Simulation summary

| crystal | symmetry | method | result |
|---|---|---|---|
| SnSi₃ | Imm2, #44 | PET-OMat-S (machine-learned potential) | unit cell volume 380.7 Å³; number of formula units Z 4; volume per atom 23.79 Å³ |
| Sn₃GeSi₂ | C222, #21 | PET-OMat-S (machine-learned potential) | unit cell volume 687.8 Å³; number of atoms in the cell 24; volume per atom 28.66 Å³ |
| NiIn₂S₄ (nickel indium sulfide) | C2/m, #12 | rVV10 | unit cell volume 322.1 Å³; number of atoms in the cell 14 |
| HgCdS₂ | Cm, #8 | PBEsol | unit cell volume 402.7 Å³; number of formula units Z 4 |
| VO(AsO₄) (vanadyl arsenate) | P2₁/c, #14 | r2SCAN+rVV10 | unit cell volume 726.3 Å³; number of atoms in the cell 56; volume per atom 12.97 Å³ |
| La₂PCl₂ | R-3m, #166 | r2SCAN+rVV10 | unit cell volume (hexagonal axes) 432.6 Å³; number of atoms in the cell 15 |
| Al₂GaInN₃As | Pm, #6 | OFR2 | unit cell volume 114.2 Å³; number of atoms in the cell 8 |
| TiS (titanium monosulfide) | P6₃/mmc, #194 | PET-OMAD-S (machine-learned potential) | unit cell volume 57.01 Å³; number of formula units Z 2 |